ZnK2Te2 [Ibam, no. 72] by r2SCAN+rVV10 → ρ 3.81 g/cc, energy above the lowest-energy combination of other phases -51 meV atom⁻¹, cohesive energy of the solid 2.74 eV atom⁻¹
BaMnAsF [P4/nmm], at 600 K by r²SCAN → κL,a 3.4 W/(m·K), κL,b 3.4 W/(m·K), lattice thermal conductivity along [001] 2.0 W/(m·K)
Rb2LiGaCl6 [P-3m1] by r2SCAN+rVV10 shifted to the HSE06 gap → photon energy at which the direct absorption coefficient reaches 1 μm⁻¹ 5.13 eV, calculated onset energy in excess of the band gap Eg 0.39 eV, photon energy at which the direct absorption coefficient reaches 10 μm⁻¹ 5.65 eV, absorption coefficient at 589 nm from direct transitions 0.00 per μm, ideal solar cell efficiency for a 0.5 μm thick absorber with direct absorption only 0.0 %
amorphous Nb0.6Ge0.4O2.3 on 4H-SiC by dielectric-dependent PBE0 (remark: a learned potential made the glass) → calculated dielectric film band gap (Eg) 6.19 eV
Ga2IrRhBa [I-4m2, no. 119] by r²SCAN → barium 5p occupation number per atom 5.9, barycentre of the filled part of the Ba 5p band referenced to the Fermi energy -13.33 eV, rhodium 4d occupation number per atom 8.5, barycentre of the filled part of the Rh 4d band referenced to the Fermi energy -2.31 eV, iridium 5d occupation number per atom 8.2, barycentre of the filled part of the Ir 5d band referenced to the Fermi energy -2.52 eV
Zn2Ni9La [P4/mbm, no. 127] by r²SCAN → total magnetic moment per atom 0.38 μB/atom
PtMnO4 [C2/m, no. 12] by LAK (remark: doubtful: it includes the strain energy of another functional's geometry) → formation energy -1.30 eV atom⁻¹
Ga2Pt2PdLa [Cmmm, no. 65] by r²SCAN → plasma energy ħω_p 5.38 eV, RMS Fermi velocity 7.30 ×10⁵ m/s, ρ0λ product 13.0 ×10⁻¹⁶ Ω m², ωp,min 3.62 eV, Drude plasma energy (maximum over directions) 7.73 eV, resistivity scaling figure of merit ρλ for the best axis 7.06 ×10⁻¹⁶ Ω m²
FeCr2O4 [I41/amd] by r2SCAN+U → dNN(Cr–O) 2.00 Å, dNN(Fe–O) 2.01 Å
Y2TeS2 [P-3m1, no. 164] by r2SCAN+rVV10 → VB1–VB2 splitting 0.26 eV
WMo15 [Cmmm] by r²SCAN → shear modulus of elasticity 131 GPa, elastic modulus 339 GPa, Poisson's ratio ν 0.30, ρ 10.8 g/cc, bulk modulus B 276 GPa, universal elastic anisotropy index 0.23
potassium hydrosulfide (KSH) [P2_1/m, no. 11] by r²SCAN → calculated band gap Eg 3.88 eV
ordered Mg0.5Cd0.5S [P-4m2, no. 115], (001)-oriented surface, top layer a half-occupied layer of Cd, then S and Mg, from the bulk band edges by r²SCAN → VBM depth below vacuum 6.05 eV
C32H30CoN2O10 [P-1, no. 2] by r2SCAN+rVV10 → on-site magnetic moment m_N 0.03 μ_B, on-site magnetic moment m_Co 2.59 μ_B
Zr2BaAs2O [P4/mmm, no. 123] by r²SCAN → atomic volume 23.1 Å³ per atom
SnBa2Te3 [C2/c, no. 15], +0.75% (001) biaxial strain by r²SCAN → energy difference ΔE with respect to the unstrained lattice 0.733 meV atom⁻¹, ⟨σ∥⟩ (tension positive) 0.432 GPa
orthorhombic gadolinium chromite, temperature: 300 K by r2SCAN+U → phonon frequency below which 50% of the heat is carried 63 1/cm, phonon frequency below which 90% of the heat is carried 225 1/cm
Ca2Sb2O7 [Fd-3m], electrons by r2SCAN + spin-orbit coupling (remark: The undoped crystal's own electrons and holes change the coefficient by 10 μV/K or more up to 10¹⁸ per cm³ at 600 K and up to 10¹⁹ at 900 K, and the second set's often at heavier doping and lower temperature too. Those values hang on the gap, and on giving electrons and holes the same relaxation time. r2SCAN usually makes a gap too narrow. HSE06 gives these bands a gap of 1.44 eV) → thermopower S with 1e+18 carriers/cm³ at 600 K -392 uV/K, thermopower S with 1e+19 carriers/cm³ at 600 K -235 uV/K, thermopower S with 1e+20 carriers/cm³ at 600 K -84 uV/K
MoW14Ta [Cmmm, no. 65] by r²SCAN → reflectance at a wavelength of 450 nm 52 %, reflectance at a wavelength of 550 nm 55 %, reflectance at a wavelength of 633 nm 56 %, reflectance at a wavelength of 650 nm 57 %
chromium phosphide (CrP) [Pnma, no. 62] by r²SCAN → ρ 4.94 g/cc, cohesive energy of the solid 4.01 eV atom⁻¹, DOS at EF 0.209 per eV per atom; vs measured: density = 5.49 g/cm³ (theoretical density)
YGa3N4 [Cm] by a fit to the RPA's screening (on r2SCAN's bands) → range-separation parameter of the model dielectric function 1.38 Å⁻¹
Sn2AgTeS3 [R-3m, no. 166], 119Sn nuclear gamma resonance (NGR) spectrum by r2SCAN+rVV10 → average isomer shift relative to CaSnO3 or SnO2 2.05 mm/s
InAuY4O [Cmcm, no. 63] by r²SCAN → average volume of yttrium atoms by Bader partitioning 17.4 Å3, average volume of gold atoms by Bader partitioning 41.5 Å3, average volume of indium atoms by Bader partitioning 43.0 Å3, average volume of oxygen atoms by Bader partitioning 13.5 Å3
TiNaOF3 [P2_1/c, no. 14] by r2SCANh → calculated band gap Eg 4.12 eV
W3NbS6Te2 [P3m1, no. 156], N on the S site (NS) (site 2 of 6), sublattice concentration 1/18 by PBEsol+DMFT → highest long-lived on-site d-electron moment in the paramagnetic (PM) phase 0.219 μ_B, maximum short-time (τ = 0) d-shell moment 1.692 μ_B
LaCaSr2O4 [P2/m, no. 10] by r²SCAN → Sr 4d PDOS at EF (states/eV/Sr atom) 0.31, Ca 3d PDOS at EF (states/eV/Ca atom) 0.18, La 5d PDOS at EF (states/eV/La atom) 0.69, La 4f PDOS at EF (states/eV/La atom) 0.082, O 2p PDOS at EF (states/eV/O atom) 0.028
EuSbO2I [Cmcm, no. 63] by r²SCAN → europium 5d occupation number per atom 0.9, Eu 5d-band center vs. VBM (occupied states) -5.40 eV, europium 4f occupation number per atom 7.0, Eu 4f-band center vs. VBM (occupied states) -0.10 eV, antimony 5s occupation number per atom 1.5, Sb 5s-band center vs. VBM (occupied states) -9.08 eV
MnIrAsO6 [P-31c] by r2SCAN+U → average volume of manganese atoms by Bader partitioning 9.6 Å3, average volume of iridium atoms by Bader partitioning 11.5 Å3, average volume of arsenic atoms by Bader partitioning 6.1 Å3, average volume of oxygen atoms by Bader partitioning 11.6 Å3
arsenic pentafluoride (AsF5) [P6_3/mmc, no. 194] by r2SCAN+rVV10 → formation energy -2.25 eV atom⁻¹
cesium plutonyl chloride (Cs2PuO2Cl4) [C2/m, no. 12] by r2SCAN+U → O quadrupolar coupling constant CQ (absolute value) 1.84 MHz, highest-frequency O NQR line 0.550 MHz, Vzz at the Cl nucleus 5.88 ×10²¹ V/m², EFG asymmetry (Cl) 0.92, Cl quadrupolar coupling constant CQ (absolute value) 11.6 MHz, highest-frequency Cl NQR line 6.57 MHz
ordered ZnSe0.75S0.25 [R3m, no. 160] by r2SCAN + spin-orbit coupling → Seebeck tensor component Saa at 900 K without doping -646 uV/K, c-axis Seebeck coefficient αc (undoped, T = 900 K) -974 uV/K
Ga2In4SbP5 [C2/m, no. 12] by LDA → mean density of states in a window of roughly ±0.4 eV centred on EF 0.459 states/eV per atom